{"compound": "SrAl4O7", "space_group": "C2/c", "system": "Na on Sr's site", "method": "the study of a defect (r2SCAN, against HSE06's band edges, with one trapped carrier's self-interaction removed)", "defect formation enthalpy at mid-gap E_F under the growth conditions most favourable to the defect [eV]": 0.39}
{"compound": "Y3Mg3Cu2Au", "space_group": "P-62m", "method": "r2SCAN", "unscreened Drude plasma frequency ħω_p [eV]": 3.70, "smallest eigenvalue of the unscreened plasma frequency tensor [eV]": 3.05, "energy of the lowest-lying plasmon [eV]": 11.71, "plasmonic quality factor −ε_1/ε_2 at 633 nm": 0.44, "α_s (opaque sample) [%]": 35, "visible light transmission (VLT) through a 10 nm film [%]": 30}
{"compound": "In3AlP4", "space_group": "P-43m", "system": "phosphorus-on-aluminum antisite (P(Al))", "method": "r2SCAN with HSE06 band edges", "zero-phonon line (ZPL) for hole capture at q = +1 [eV]": 1.09, "relaxation energy E_rel (hole capture, initial charge +1) [eV]": 0.26, "average phonon energy ⟨ħω⟩ for hole trapping at a defect of charge +1 [meV]": 33, "lower bound on the Huang–Rhys factor S for hole capture in charge state +1": 7.9, "classical activation barrier to radiationless hole capture at a centre of charge +1 [eV]": 0.64, "emission peak energy for radiative hole capture in charge state +1 [eV]": 0.82}
{"compound": "Rb2Pd3US6", "space_group": "Fmmm", "method": "r2SCAN", "number of electrons in occupied 4p states per Rb atom": 6.0, "occupied Rb 4p band center relative to the valence band maximum [eV]": -11.29, "number of electrons in occupied 4d states per Pd atom": 8.9, "occupied Pd 4d band center relative to the valence band maximum [eV]": -3.27, "number of electrons in occupied 6d states per U atom": 2.5, "number of electrons in occupied 5f states per U atom": 2.8}
{"compound": "lithium niobate-type zinc metagermanate", "system": "chromium dopant on a zinc site (Cr(Zn))", "method": "r2SCAN with HSE06 band edges", "remark": "further charges may be stable", "number of unpaired electrons (q = +4)": 0.00, "number of unpaired electrons (q = +3)": 1, "number of unpaired electrons (q = +2)": 2, "number of unpaired electrons (q = +1)": 3}
{"compound": "Pu2F5", "space_group": "C2/c", "method": "r2SCAN", "formation energy from the elements [eV/atom]": -3.96}
{"compound": "Sc5AsSe5", "space_group": "C2/m", "method": "r2SCAN", "energy width ΔE of the hyperbolic window [eV]": 0.00, "absorptive part ε_2 of the interband dielectric function averaged from 800 to 2500 nm": 5.8}
{"compound": "TaIrCuAl", "space_group": "F-43m", "method": "r2SCAN shifted to the HSE06 gap", "long-wavelength refractive index": 4.60, "high-frequency dielectric constant": 21.2, "n(589 nm)": 5.75, "direct-transition absorption onset at α = 1 × 10⁴ cm⁻¹ [eV]": 1.69, "theoretical energy difference ΔE (absorption onset minus band gap) [eV]": 0.95, "direct-transition absorption onset at α = 10 × 10⁴ cm⁻¹ [eV]": 1.72}